Within the Bethe-Salpeter equation (on r²SCAN's bands), LuCuO2 in R-3m, no. 166 is found to have a binding energy of the lowest singlet exciton by the Bethe-Salpeter equation of 0.649 eV, a height of the first bright exciton above the lowest singlet of 169 meV, a separation of the lowest singlet from the first that isn't dark of 169 meV, a total oscillator strength of the first bright exciton of 9.24 per nm³, a best-polarised oscillator strength of the first bright exciton of 13.9 per nm³ and a height of the lowest singlet exciton above the lowest triplet of 353.9 meV.